First-principles data

formula & symmetry & functional & result \\
\hline
RaLaCuTe3 & Cmcm & r2SCAN+rVV10 & average Bader charge of Ra 1.45 e; average Bader charge of La 1.72 e; average Bader charge of Cu 0.16 e; average Bader charge of Te -1.11 e \\
LaGaF6 (lanthanum gallium fluoride) & R-3m & r²SCAN & average Bader charge of La 2.46 e; average Bader charge of Ga 2.20 e; average Bader charge of F -0.78 e \\
zircon-type LuVO4 & I41/amd & r²SCAN & average Bader charge of Lu 2.29 e; average Bader charge of V 2.27 e; average Bader charge of O -1.14 e \\
Ag-Au compound AgAu5 & Cmmm & r²SCAN & average Bader charge of Ag 0.30 e; average Bader charge of Au -0.06 e \\
Na2SrCdF6 (sodium strontium cadmium fluoride) & P21/c & r²SCAN & average Bader charge of Na 0.91 e; average Bader charge of Sr 1.71 e; average Bader charge of Cd 1.49 e; average Bader charge of F -0.83 e \\
Ti3Pd2In3 & Immm & r²SCAN & average Bader charge of Ti 1.08 e; average Bader charge of Pd -0.91 e; average Bader charge of In -0.48 e \\
Y-Ru-Pt compound Y4Ru3Pt & Pmmm & r²SCAN & average Bader charge of Y 1.57 e; average Bader charge of Ru -1.51 e; average Bader charge of Pt -1.74 e \\
PdCuZn & I4mm & r²SCAN & average Bader charge of Pd -0.42 e; average Bader charge of Cu 0.05 e; average Bader charge of Zn 0.37 e \\
Sr2ScPaS6 & P21/c & r2SCAN+rVV10 & average Bader charge of Sr 1.57 e; average Bader charge of Sc 1.89 e; average Bader charge of Pa 2.34 e; average Bader charge of S -1.23 e \\
AsOF3 & P1 & r2SCAN+rVV10 & average Bader charge of As 3.10 e; average Bader charge of O -1.12 e; average Bader charge of F -0.66 e \\
TaNiIrGa & I-4m2 & r²SCAN & average Bader charge of Ta 1.43 e; average Bader charge of Ni -0.21 e; average Bader charge of Ir -1.52 e; average Bader charge of Ga 0.30 e \\
C13H13BrCuN2O2 & P-1 & r2SCAN+rVV10 & average Bader charge of N -1.33 e; average Bader charge of H 0.12 e; average Bader charge of Cu 1.03 e; average Bader charge of C 0.24 e; average Bader charge of O -1.19 e; average Bader charge of Br -0.59 e \\